Computed values

CeFe2TiO6 [P21/c] by r2SCAN+U => electrons per atom (filled shells, Ti 3d) 1.9, band centre from the valence band top (filled shells, Ti 3d) -4.39 eV, electrons per atom (filled shells, O 2p) 4.9, band centre from the valence band top (filled shells, O 2p) -3.57 eV
orthorhombic K2PdSe2 [Immm] by GW (G0W0@r2SCAN) => calculated smallest direct gap 2.634 eV